Computed values

| Compound | Symmetry | System | Functional | Remark | Result |
|---|---|---|---|---|---|
| GeSSe | - | sheet, on the lattice of SnSSe | PBEsol | doubtful | ionization energy 6.7 eV |
| (110)-oriented orthorhombic TlAuO<sub>2</sub> surface | #63 | - | r2SCAN | - | surface ionization energy 4.7 eV |
| (001)-oriented monoclinic K<sub>2</sub>PuCl<sub>6</sub> surface | #12 | 12.0 Å thick film | r2SCAN | doubtful: the cells may differ in a second way, such as a distortion that only some of them made, so their differences needn't come from the stated change | surface ionization energy 6.5 eV |
| SiSeS | Ima2 | (010) surface, ending in Se over S, from the bulk band edges | HSE06 | - | surface ionization energy 6.5 eV |
| (110)-oriented cubic Ir<sub>3</sub>Si<sub>7</sub> surface | #229 | top layer a half layer of Si, then IrSi, from the bulk band edges | HSE06 | - | surface ionization energy 4.7 eV |
| YWO4 | Cmmm | (131) surface, ending in O over YWO2, from the bulk band edges | HSE06 | - | surface ionization energy 4.8 eV |
| (011)-oriented monoclinic Sb<sub>2</sub>S<sub>3</sub> surface | #11 | top layer 2 Sb, then S, from the bulk band edges | r²SCAN+rVV10 | - | surface ionization energy 4.9 eV |
| (010)-oriented monoclinic CuNbO<sub>3</sub> surface | #14 | top layer 2 O, then O, from the bulk band edges | HSE06 | - | surface ionization energy 6.3 eV |